Computed values

When AuBi₃ (P2₁/m) is calculated with r²SCAN+rVV10, the ΔEf is 0.07 eV/atom. When RbCoRhS₃ (P2₁/m) is calculated with r2SCAN, the ΔEf is -0.78 eV/atom. When Ba₂Ca₇Se₃Te₆ (Cm) is calculated with r²SCAN+D4 (remark: doubtful: it includes the strain energy of another functional's geometry), the ΔEf is -2.04 eV/atom. We ran r2SCAN on Ti₃GeN₂ (P6₃/mmc) and found that its ΔEf is -1.50 eV/atom. We ran r2SCAN on Pd₄CuSb₂ (P4/mmm) and found that its ΔEf is -0.32 eV/atom. When antipovite (Cu₅O₂(PO₄)₂) is calculated with r2SCAN, the ΔEf is -1.45 eV/atom. We ran r2SCAN on Pd₂ZnAl (P4/mmm) and found that its ΔEf is -0.75 eV/atom. We ran r2SCAN on Mn₃Cu (P4/nmm) and found that its ΔEf is -0.08 eV/atom. We ran HSE06 on LiYNiSi (F4̄3m) and found that its ΔEf is -0.60 eV/atom. When Ge3N4 (phase not stated) is measured, the formation enthalpy is -15.1 kcal/mol (298 K). We ran r2SCAN on β-germanium(IV) nitride and found that its ΔEf is -0.16 eV/atom. Experimentally, GaBr3 (phase not stated) has a formation enthalpy of -92.4 kcal/mol, or -1 eV/atom (298 K). When gallium(III) bromide (P2₁/c) is calculated with r²SCANh, the ΔEf is -0.98 eV/atom. We ran r²SCAN+rVV10 on NaGa₅I₆ (C2/m) and found that its ΔEf is -0.47 eV/atom. We ran r2SCAN on W4MnB4 (Immm) and found that its ΔEf is -0.36 eV/atom. When HgTiMoO₆ (P3) is calculated with r2SCAN, the ΔEf is -2.09 eV/atom. We ran PBEsol on HgZn4S2Te3 (R3m) and found that its ΔEf is -0.41 eV/atom. We ran r²SCAN+rVV10 on Na2SnGeP2 (P3m1) and found that its ΔEf is -0.36 eV/atom.